compound	symmetry	method	result
AuHg2AgO4	No. 2	vdW-DF3-opt2	cell volume V (8 atoms) 121.9 Å³
CsZnF3	Pm-3m	r2SCAN	cell volume V 74.98 Å³; number of atoms in the cell 5
orthorhombic CaCl2	No. 58	PBEsol	cell volume V (6 atoms) 164.0 Å³; volume per atom 27.34 Å³
MoN2	No. 187	r2SCAN	cell volume V (Z = 1) 28.45 Å³
Ni4TiZr2Si4	No. 44	PBEsol	cell volume V 297.3 Å³; number of formula units Z 2
MgIn2O4	Cmce	r2SCAN	cell volume V 342.5 Å³; number of atoms in the cell 28
Y2Hf2N3	R-3m	r2SCAN	cell volume V (hexagonal axes, 21 atoms) 314.4 Å³; volume per atom 14.97 Å³
BaW4N6	Pmm2	r²SCAN+rVV10	cell volume V (22 atoms) 274.3 Å³
Sr5TlI5	No. 12	r²SCAN+rVV10	cell volume V 942.7 Å³; number of atoms in the cell 22; volume per atom 42.85 Å³
Ir6ZrMg5	No. 65	r2SCAN	cell volume V 365.8 Å³; number of atoms in the cell 24
Sr2GeS4	No. 11	r2SCAN	cell volume V (14 atoms) 355.3 Å³
Ag3Sc3Te2Se4	No. 12	HSE06	cell volume V 563.3 Å³; number of atoms in the cell 24
Sn2K	No. 164	r2SCAN	cell volume V 110.2 Å³; number of atoms in the cell 3
Cd2Cu	No. 225	r²SCAN+SOC	cell volume V 239.4 Å³; number of formula units Z 4
Pd5Ti	No. 216	PET-OMat-S (machine-learned potential)	cell volume V (24 atoms) 387.2 Å³
RhFeBaAs2	No. 119	r2SCAN	cell volume V 214.4 Å³; number of atoms in the cell 10; volume per atom 21.44 Å³